Computed values

* CdO3Ti [Pmc21]: r2SCANh conventional cell volume (20 atoms) 218.4 Å³
* Bi4BrNO4 [C2/m]: SevenNet-0 (machine-learned potential) conventional cell volume 385.1 Å³, number of formula units Z 2